First-principles data

Crystal  Symmetry  Case  Functional  Remark  Result
monoclinic VCeO$_{4}$F  #12  -  r²SCAN  -  field gradient Vzz (Ce) -8.09 ×10²¹ V/m²; field gradient's asymmetry (Ce) 0.74; field gradient Vzz (V) 4.58 ×10²¹ V/m²; field gradient's asymmetry (V) 0.46; quadrupole coupling size (V) 5.76 MHz; highest NQR line (V) 1.21 MHz
orthorhombic Cr-Ni compound CrNi$_{3}$  #47  +0.5% biaxial strain in the (001) plane  PET-OMat-S (machine-learned potential)  -  energy relative to the unstrained cell 0.708 meV/atom; mean in-plane stress, positive in tension 2.081 GPa
Ba4BiAsO  I4mm  -  r²SCAN+rVV10 and r²SCAN  -  elastic constant (C11) 65.8 GPa; elastic constant (C12) 27.1 GPa; elastic constant (C13) 22.0 GPa; elastic constant (C33) 63.9 GPa; elastic constant (C44) 17.3 GPa; elastic constant (C66) 24.8 GPa
tetragonal Au-Sn compound AuSn$_{3}$  #121  -  r²SCAN  -  states at Fermi level with spin-orbit coupling 0.41 per eV per atom
triclinic Ti$_{2}$VO$_{7}$P  #1  -  r²SCAN+U  -  field gradient Vzz (V) -3.87 ×10²¹ V/m²; field gradient's asymmetry (V) 0.69; quadrupole coupling size (V) 4.87 MHz; highest NQR line (V) 0.991 MHz; field gradient Vzz (P) 2.03 ×10²¹ V/m²; field gradient's asymmetry (P) 0.87
triclinic C$_{10}$H$_{15}$Cl$_{2}$N$_{3}$Zn  #2  -  r²SCAN+rVV10  -  energy above hull 172 meV/atom; cohesive energy 4.43 eV/atom; density 1.71 g/cm³
RbPdH3  P63/mmc  -  HSE06  -  lowest optical phonon at the zone centre (negative if imaginary) -956.2 cm⁻¹
rhombohedral strontium bismuth oxide SrBi$_{2}$O$_{4}$  #166  +1.5% uniaxial strain along [11-20]  optB86b-vdW  -  computed smallest direct gap 2.659 eV
monoclinic scandium hafnium zirconium nitride Sc$_{2}$HfZrN$_{4}$  #10  -  r²SCAN  -  bulk modulus 240 GPa
Mg3P2O8  Cmce  +2% biaxial strain in the (001) plane, other dimensions held  SG4  -  computed smallest direct gap 5.048 eV
trigonal cadmium mercury zinc selenide CdHgZn$_{2}$Se$_{4}$  #156  -  PBEsol  -  lowest optical phonon at the zone centre (negative if imaginary) 20.40 cm⁻¹
RhSn4  P3121  (10-10) surface, ending in Sn over Sn and RhSn2  r²SCAN  -  work function 4.3 eV
monoclinic strontium calcium tin sulfide SrCa$_{2}$SnS$_{4}$  #10  119Sn Mössbauer effect  r²SCAN+rVV10  -  isomer shift against CaSnO3 or SnO2 (Sn) 4.10 mm/s; quadrupole splitting (Sn) 0.03 mm/s; field gradient Vzz (Sn) -0.31 ×10²¹ V/m²; field gradient's asymmetry (Sn) 0.89
triclinic CoRbAsF$_{6}$  #1  -  r²SCAN+U  -  energy above hull 114 meV/atom; density 3.47 g/cm³
orthorhombic rubidium cadmium zirconium fluoride RbCdZrF$_{7}$  #63  -  r²SCAN  -  distance to the next valence band 0.00 eV
Mg2Ag2In  C2/c  -  r²SCAN  -  volume 19 Å³/atom
monoclinic N$_{2}$H$_{7}$GaF$_{4}$  #12  hole transport  HSE06 + spin-orbit coupling  -  Seebeck coefficient at 600 K (doping 1e+18 per cm³) 786 μV/K; Seebeck coefficient at 600 K (doping 1e+19 per cm³) 588 μV/K; Seebeck coefficient at 600 K (doping 1e+20 per cm³) 389 μV/K; Seebeck coefficient at 600 K (doping 1e+21 per cm³) 185 μV/K
ε-FeO$_{2}$H  -  -  a study of an altermagnet's splitting in HSE06 (with r²SCAN+U's k-mesh correction)  from a coarse k-mesh  mean altermagnetic splitting in HSE06 0.096 eV
Ag4SeF  P21/m  -  r²SCAN  -  interband ε2 (0.5 eV) 5.5; interband ε2 (0.75 eV) 7.4; interband ε2 (1 eV) 7.1; interband ε2 (1.25 eV) 5.2; interband ε2 (1.5 eV) 6.9; interband ε2 (2 eV) 8.0
tetragonal W-Rh-Cu compound W$_{2}$Rh$_{9}$Cu  #123  -  r²SCAN  -  absorption of a small sphere in water (400 to 700 nm) 6.6 μm²/μm³; absorption of a small sphere in water (700 to 1350 nm) 2.3 μm²/μm³
Al2AsP  P-4m2  interstitial As  r²SCAN with HSE06 band edges  further charges may be stable  transition level above valence band (+3/+1) 0.26 eV; transition level below conduction band (+3/+1) 1.66 eV; transition level above valence band (0/-1) 1.21 eV; transition level below conduction band (0/-1) 0.71 eV
rhombohedral cesium scandium sulfide CsScS$_{2}$  #166  -  PBEsol  -  lowest optical phonon at the zone centre (negative if imaginary) 72.18 cm⁻¹; mean electronic relative permittivity 6.162; long-wavelength refractive index (mean over directions) 2.482; birefringence (extraordinary less ordinary index) -0.234
C12H16Cl2AuN4O2  P-1  +1.6% biaxial strain in the (001) plane, other dimensions held  r²SCAN+D3(BJ)  doubtful: the average over energy may be far from the value at the Fermi level itself, and can even change the other way  density of states within about 0.4 eV of the Fermi level 0.074 states/eV per atom
SrCa3Mn2O8  P4mm  -  r²SCAN+U and HSE06  -  strongest infrared line 344 cm-1; strongest infrared line's intensity 3682 km/mol; total infrared intensity 19191 km/mol; highest polar longitudinal frequency 836 cm-1
trigonal MgSi$_{9}$C$_{9}$  #156  -  PBEsol  -  energy of formation -0.2 eV/atom
ZrTi4Ir  C2/m  +0.75% biaxial strain in the (001) plane  r²SCAN  -  computed band gap 0.0 eV
monoclinic LaAuC$_{2}$O$_{6}$  #15  -  r²SCAN shifted to the HSE06 gap  -  refractive index at long wavelengths 1.80; electronic permittivity 3.23; refractive index at 589 nm 1.83; birefringence at long wavelengths 0.100; birefringence at 589 nm 0.106; Abbe number 39
orthorhombic beryllium cadmium zinc arsenide BeCd$_{2}$ZnAs$_{8}$  #21  -  r²SCAN+rVV10  -  bulk modulus 54 GPa
PtCu4Au3  I4/mmm  -  r²SCAN  -  shear modulus 51.0 GPa; Young's modulus 139 GPa; Poisson ratio 0.36; density 15.2 g/cm³; hydrostatic bulk modulus 171 GPa; universal anisotropy index 1.0
MAB phase Mo2AlB2  Cmmm  -  r²SCAN  -  field gradient Vzz (Mo) -1.61 ×10²¹ V/m²; field gradient's asymmetry (Mo) 0.72; quadrupole coupling size (Mo) 0.858 MHz; highest NQR line (Mo) 0.238 MHz; field gradient Vzz (Al) 0.43 ×10²¹ V/m²; field gradient's asymmetry (Al) 0.55
Ge  -  on the r2SCAN structure  HSE06 with spin-orbit coupling  -  computed band gap 0.7 eV
monoclinic SnW$_{2}$S$_{5}$Te  #8  two-dimensional structure, 1 layer  rVV10  -  cleavage energy 0.4 J/m2